* Y3Ir2PdAl3 (P-62m, #189): r²SCAN electrons per atom (filled shells, Y 4d) 2.1, band centre from the Fermi level (filled shells, Y 4d) -2.72 eV, electrons per atom (filled shells, Ir 5d) 8.2, band centre from the Fermi level (filled shells, Ir 5d) -2.72 eV, electrons per atom (filled shells, Pd 4d) 9.3, band centre from the Fermi level (filled shells, Pd 4d) -3.89 eV
* Y3ScO6 (R-3, #148), H in an interstitial position (H_i): r²SCAN with HSE06 band edges (remark: further charges may be stable) transition level above valence band (+1/-1) 3.69 eV, transition level below conduction band (+1/-1) 2.53 eV